DFT results

HSE06 predicts that Sc6MnAs2 [P-62m] has a calculated band gap of 0.00 eV.

PBEsol gives ordered AlP0.75As0.25 [R3m] (at a pressure of 2 GPa) a calculated band gap of 1.14 eV.

r2SCAN gives Fe3Co2Al3 [R3m] a calculated band gap of 0.00 eV.

HSE06 gives Pd3Te2Se6 [R-3] a calculated band gap of 0.00 eV.